- CaCuSb (No. 194), La incorporated on the Ca sublattice, in the growth that favours it most: r²SCAN with HSE06 band edges ΔEf(q = +1) with the Fermi energy at the VBM 0.74 eV
- WZ AlAs, +2.4% uniaxial strain along [0001]: GW (G0W0 from HSE06) calculated E_gap 2.53 eV; vs experimental value: unstrained AlAs (cubic, F-43m): band gap 2.16 eV (indirect)
- Sr2ScAlO5 (No. 36): HSE06 hybrid DFT calculated E_gap 5.62 eV
- wolframite-type GaTaO4 (P2/c): r2SCAN meta-GGA constant-volume temperature coefficient of the bandgap at 300 K -0.68 meV/K, electron-phonon zero-point renormalization of the band gap (fixed lattice) -514 meV, explicit electron-phonon contribution to the Eg shift at 300 K (zero-point plus thermal) -619 meV